{"formula": "Mg3ZnSe4", "sg": "P-43m, #215", "case": "Cd interstitial", "xc": "the study of a defect in DD-RSH-CAM (with r2SCAN+rVV10's lattice and size correction)", "donor level below the CBM (DD-RSH-CAM) [eV]": 0.97, "E_A − E_VBM of the defect (DD-RSH-CAM) [eV]": 3.79, "deepest defect level from the nearest band edge (DD-RSH-CAM) [eV]": 1.08}
{"formula": "Al2Si2O7", "sg": "C2/c, #15", "case": "H interstitial", "xc": "the study of a defect in DD-RSH-CAM (with r2SCAN's lattice and size correction)", "donor level below the CBM (DD-RSH-CAM) [eV]": 2.75, "E_A − E_VBM of the defect (DD-RSH-CAM) [eV]": 6.96, "deepest defect level from the nearest band edge (DD-RSH-CAM) [eV]": 2.75, "formation energy of interstitial H⁺ with the Fermi level at the valence band maximum (DD-RSH-CAM, H2 gas reference) [eV]": -4.09}